Computed values

## Ba1 Cd6 Rb1 Sr1 (space group Imm2, No. 44)
r²SCAN results
unit cell volume: 1130 Å³
number of formula units Z: 4
volume per atom: 31.39 Å³

## B4 Ir1 Pt1 (space group Pmm2, No. 25)
r²SCAN results
unit cell volume: 58.84 Å³
number of formula units Z: 1

## Cl6 K1 Nb1 (space group C2/c, No. 15)
r2SCAN+rVV10 results
cell volume V (Z = 4): 827.2 Å³
volume per atom: 25.85 Å³

## SrCaCdI6 (space group P312)
r2SCAN+D4 results
cell volume (9 atoms): 374.8 Å³

## ScP (space group Pm-3m)
WC results
conventional cell volume (Z = 1): 33.98 Å³

## cubic Laves phase LaRu2
PBEsol results
cell volume V: 438.9 Å³
number of formula units Z: 8
volume per atom: 18.29 Å³

## MnRhNiAl (space group Pmmm)
LDA results
conventional cell volume (4 atoms): 48.87 Å³

## Pb6HfO8 (space group Fm-3m)
OFR2 results
cell volume V (Z = 4): 1062 Å³

## GaVO4 (space group Cmcm)
r²SCAN results
unit-cell volume (Z = 4): 274.8 Å³

## Hf2 N5 Ti2 W1 (space group Imm2, No. 44)
r²SCAN results
volume of the unit cell: 209.6 Å³
number of atoms in the cell: 20

## Ca4BiTe2I (space group I4/mmm)
HSE06 results
unit-cell volume (16 atoms): 539.0 Å³

## B2 P1 Sb1 (space group R3m, No. 160)
r2SCAN+D4 results
cell volume (hexagonal axes, Z = 3): 176.2 Å³